When S_{As} in Li3Cs3As2 [R-3m, no. 166] (1/8 substitution) is calculated with DFT-PBEsol (remark: doubtful), the ⟨dNN⟩ (dopant site, 3-fold coordination) is 2.323 angstrom.